DFT results

ZrI₂Cl (Pmm2)
functional: r2SCAN+rVV10
enthalpy of formation: -1.43 eV/atom

AsI3 (Fdd2)
functional: r2SCAN+D4
enthalpy of formation: -0.19 eV/atom
lab value: AsI3 (D0_5, trigonal, R-3): formation enthalpy = -58.2 kJ/mol (298 K)

FeGaCrO6 (I212121)
functional: PBE
enthalpy of formation: -1.47 eV/atom

ZrSeS₂ (Pm)
functional: HSE06+D3
enthalpy of formation: -1.39 eV/atom

Sc₃ZnC₄ (Immm)
functional: PBE
enthalpy of formation: -0.34 eV/atom

BaIrF (R3̄m)
functional: r2SCAN+rVV10
enthalpy of formation: -2.10 eV/atom

TiSe2 (I41/amd)
functional: r2SCAN
enthalpy of formation: -1.10 eV/atom

NbMoN₂ (Imm2)
functional: r2SCAN
enthalpy of formation: -0.90 eV/atom

Al₂PAs (R3̄m)
functional: r2SCAN
enthalpy of formation: -0.32 eV/atom

BaAu₂P₄ (Fddd)
functional: r2SCAN+rVV10
enthalpy of formation: -0.53 eV/atom

LiYAu2As2 (P-3m1), no spin
functional: r2SCAN
enthalpy of formation: -0.77 eV/atom

URuAl (P6̄2m)
functional: r2SCAN
enthalpy of formation: -0.47 eV/atom

NaBC₄O₈ (P4/nbm)
functional: r2SCAN
enthalpy of formation: -1.49 eV/atom

YAg₂Tl (Fm3̄m)
functional: r2SCAN
enthalpy of formation: -0.26 eV/atom

Li₂Zn₃SiAs₄ (I4̄2m)
functional: r2SCAN
enthalpy of formation: -0.41 eV/atom

Co₂Rh₄GaAl (R3̄m)
functional: r2SCAN
enthalpy of formation: -0.46 eV/atom

Na₂TiO₃ (Cc)
functional: r2SCAN
enthalpy of formation: -2.59 eV/atom
lab value: Na2TiO3 (phase not stated): formation enthalpy = -1591.2 kJ/mol (298 K)

La₂ThGe₂ (P4/mbm)
functional: r2SCAN
enthalpy of formation: -0.81 eV/atom

K₂Ni₃Se₄ (Fmmm)
functional: r2SCAN
enthalpy of formation: -0.74 eV/atom

MnSiO₂(OH)₂ (P4₂cm)
functional: PBE
enthalpy of formation: -1.70 eV/atom

Rb₂NaMoF₆ (Fm3̄m)
functional: PBEsol
enthalpy of formation: -2.62 eV/atom

NbRh (P4/mmm)
functional: LAK
enthalpy of formation: -0.40 eV/atom

B2 LiI
functional: SCAN
enthalpy of formation: -1.18 eV/atom
lab value: LiI (Fm-3m): formation enthalpy = -270.41 kJ/mol (298.15 K)

TmIr4Ga2B (P2/m)
functional: r2SCAN
enthalpy of formation: -0.61 eV/atom

CuP₂O₆ (C2/c)
functional: r2SCAN
enthalpy of formation: -1.96 eV/atom

Li₂FeGaO₄ (Pc)
functional: r2SCAN+U
enthalpy of formation: -2.09 eV/atom

NaSiBO4 (Pc)
functional: PBE
enthalpy of formation: -2.49 eV/atom

Sr2MgWO6 (Fm-3m)
functional: r2SCAN
enthalpy of formation: -3.01 eV/atom

Mo₂Ni₃Ga₈ (I4̄3d)
functional: r2SCAN
enthalpy of formation: -0.26 eV/atom

NbWC (P4/nmm)
functional: revPBE
enthalpy of formation: -0.38 eV/atom

SmPdSn (Pnma)
functional: r2SCAN
enthalpy of formation: -0.99 eV/atom

Cs₃Au₃SbAs (R3̄m)
functional: r2SCAN+rVV10
enthalpy of formation: -0.57 eV/atom